Compound & Symmetry & Theory & Remark & Result \\
\hline
NbHfS4 & P-6m2 & HSE06+D3(BJ) & - & unit cell volume (Z = 1) 117.9 Å³; volume per atom 19.66 Å³ \\
ZrNbGe$_{2}$Sb$_{2}$ & P4mm, #99 & MS-PBEl & - & unit-cell volume (6 atoms) 119.3 Å³ \\
orthorhombic Ti$_{3}$Sn & - & MACE-MPA-0 (machine-learned potential) & - & cell volume V (16 atoms) 286.9 Å³ \\
In$_{3}$GaAs$_{2}$Sb$_{2}$ & Amm2, #38 & WC & - & unit-cell volume 477.0 Å³; number of atoms in the cell 16 \\
fcc Cu & - & PBE & - & unit cell volume 47.91 Å³; number of atoms in the cell 4 \\
ScTiIr & P$\bar{6}$2m, #189 & PBEsol & - & unit-cell volume (9 atoms) 158.8 Å³ \\
Nb$_{3}$W$_{4}$Mo & P4mm, #99 & PBEsol & - & unit-cell volume (Z = 1) 130.0 Å³ \\
MgIn$_{2}$S$_{4}$ & Pnma, #62 & r2SCAN & - & unit cell volume 625.2 Å³; number of formula units Z 4; volume per atom 22.33 Å³ \\
TlMgTa2O6 & R3 & r2SCAN & - & unit-cell volume (hexagonal axes) 370.8 Å³; number of atoms in the cell 30 \\
La$_{5}$SiTe$_{4}$ & I4/m, #87 & r²SCAN+rVV10 & - & cell volume V (20 atoms) 663.6 Å³ \\
Cr$_{5}$C$_{2}$Se & Cmmm, #65 & r2SCAN & - & volume of the conventional unit cell 625.9 Å³; number of formula units Z 6; volume per atom 13.04 Å³ \\
pyrophanite (TiMnO$_{3}$) & - & HSE06 & not the ground state & volume of the unit cell (hexagonal axes, 30 atoms) 325.1 Å³ \\
MnGa2Al & P-1 & r2SCAN & - & cell volume (Z = 2) 120.1 Å³ \\
ZrAl$_{2}$ & Fd$\bar{3}$m, #227 & PBE & - & unit cell volume 426.1 Å³; number of atoms in the cell 24 \\
Ba$_{2}$TeF$_{2}$ & P4/mmm, #123 & r²SCAN+rVV10 & - & unit cell volume 266.1 Å³; number of atoms in the cell 10 \\
VPtSSe$_{3}$ & Cm, #8 & rVV10 & - & volume of the unit cell 505.2 Å³; number of formula units Z 4 \\
LiSrP & P$\bar{6}$m2, #187 & r2SCAN & - & volume of the conventional unit cell (3 atoms) 67.51 Å³; volume per atom 22.50 Å³ \\
Ba4Au3Ge20 & Pm-3n & revPBE+D3 & - & unit cell volume (54 atoms) 1259 Å³ \\
Ca$_{2}$HfZrSbP$_{3}$ & Pm, #6 & HSE06 & - & unit cell volume 181.6 Å³; number of formula units Z 1 \\
K$_{2}$CN$_{2}$ & C2/m, #12 & r2SCAN & - & unit cell volume (Z = 2) 179.1 Å³ \\
MgSnGe2O4 & I4mm & rVV10 & - & volume of the conventional unit cell 262.3 Å³; number of formula units Z 2; volume per atom 16.39 Å³ \\
rhombohedral Bi2Te3 & R-3m & r²SCAN+rVV10 & - & cell volume V (hexagonal axes) 526.1 Å³; number of atoms in the cell 15 \\
PbLa$_{2}$F$_{2}$ & P$\bar{3}$m1, #164 & r2SCAN & - & unit-cell volume 125.1 Å³; number of atoms in the cell 5; volume per atom 25.02 Å³ \\
ScInAlN$_{3}$ & P3m1, #156 & PET-OMAD-S (machine-learned potential) & - & cell volume 63.97 Å³; number of atoms in the cell 6 \\